First-principles data

* NaBiS2 (R3m): DFT-PBEsol elastic Debye temperature 218.3 K
* ZrVCo (Imma): MACE-MPA-0 (machine-learned potential) elastic Debye temperature 349.7 K